Calculated properties

Within r²SCAN, monoclinic BaNpRhS3 (space group No. 11) is found to have a magnetization M of 0.6 μ_B/atom.
cubic AuO6ScSr2 (space group No. 225) (P = 3 GPa) was studied in SCAN (remark: doubtful), where its m_e* equals 0.51 m_0.
monoclinic AuCu2Ga2 (space group No. 12) was studied in r²SCAN, where its mean atoms-in-molecules (AIM) charge on Cu equals -0.04 e, its mean atoms-in-molecules (AIM) charge on Au equals -0.60 e and its mean atoms-in-molecules (AIM) charge on Ga equals 0.34 e.
Within r2SCAN+DMFT at 600 K with a fixed double counting, paramagnetic, cubic OTiZr3 (space group No. 221) is found to have a gap in the paramagnetic DMFT spectral function of 0.0 eV, a mass renormalisation factor within DMFT of 1.08, a linear specific-heat coefficient γ (DMFT, per f.u.) of 10.0 mJ/(mol K²), an instantaneous local moment (DFT+DMFT) of 1.601 Bohr magnetons and a long-lived local magnetic moment (DMFT) of 0.18 Bohr magnetons.
Within r²SCAN, ReTcO6 (space group Fm-3m) is found to have a ΔE_f of -1.6 eV atom⁻¹.
Within r²SCAN, tetragonal Cu2GaLaSi (space group No. 129) is found to have a superconducting pairing gap of 0.051 meV, a London penetration depth λ_L of 46 nm, a ξ of 1900 nm, a renormalized Sommerfeld coefficient γ_0(1 + λ_ep) of 7.0 mJ/(K² mol of formula units), a Fermi-level density of states g(E_F) summed over spin of 0.42 per eV per atom and a plasma frequency of 5.1 eV.
Within r²SCAN, V2AuSn (space group I4/mmm) is found to have a 400–700 nm absorption cross section per volume of a sphere in water in the small-particle limit of 11 μm²/μm³ and a 700–1350 nm absorption cross section per volume of a sphere in water in the small-particle limit of 4.7 μm²/μm³.
Within r2SCAN with HSE06 band edges, the oxygen self-interstitial in orthorhombic Al4BaO7 (space group No. 31) (under the most favorable growth conditions for the defect) (remark: further charges may be stable) is found to have a defect formation enthalpy with the Fermi energy at midgap of 1.71 eV.
CaI2(0001) with a PtIn2(111) overlayer was studied in r2SCAN+rVV10 (remark: this method failed a lab check: work of separation), where its ideal work of separation equals 0.207 J m-2.
triclinic GaInSSe3Zn (space group No. 1) was studied in r2SCAN and r2SCAN+rVV10, where its index of refraction (polarization at polar angle 79° from z, azimuth 148° from x) equals 2.520, its index of refraction (polarization at polar angle 56° from z, azimuth −115° from x) equals 2.528 and its index of refraction (polarization at polar angle 36° from z, azimuth 43° from x) equals 2.550.
monoclinic CrHgNpO6 (space group No. 15) was studied in r2SCAN shifted to the HSE06 gap, where its zero-frequency electronic refractive index equals 2.35, its high-frequency relative permittivity equals 5.50, its n at 589 nm equals 2.69, its static electronic birefringence equals 0.405, its birefringence (λ = 589 nm) equals 0.592 and its energy at which direct absorption first reaches 1 per micrometre equals 2.10 eV.
Within r²SCAN, tetragonal MgMnPt6 (space group No. 123) is found to have a volume magnetization μ_0M of 0.42 T and an electron spin polarisation at ε_F of 8 %.
Within r²SCAN, tetragonal Al4CuGa2La (space group No. 123) is found to have an optical dielectric constant (real part, 633 nm) of 1.5 and an imaginary dielectric function ε_2(633 nm) of 22.
Holes in the valence band of tetragonal AgOTeY (space group No. 129) was studied in r2SCAN+SOC, where its thermopower S with 1e+18 carriers/cm³ at 600 K equals 635 μV K⁻¹, its thermopower S with 1e+19 carriers/cm³ at 600 K equals 441 μV K⁻¹, its thermopower S with 1e+20 carriers/cm³ at 600 K equals 268 μV K⁻¹ and its thermopower S with 1e+21 carriers/cm³ at 600 K equals 119 μV K⁻¹.
HgTl2S (space group R3m) was studied in r2SCAN+rVV10, where its L* (CIELAB colour) equals 73, its CIELAB a* (+ red, − green) equals -2, its CIELAB b* equals -2 and its chroma (C*_ab) equals 3.
Within r2SCAN with HSE06 band edges, an oxygen substitutional on nitrogen in α-CN2Sr (space group No. 62) (direct coordinates 0.42 0.25 0.32, Wyckoff symbol 4c) is found to have a (+/0) thermodynamic transition level above the valence band edge of 3.10 eV, a donor ionization energy (+/0) of 1.74 eV, an acceptor ionization energy (0/-) of 3.30 eV and a (0/-) thermodynamic transition level below the conduction band edge of 1.54 eV.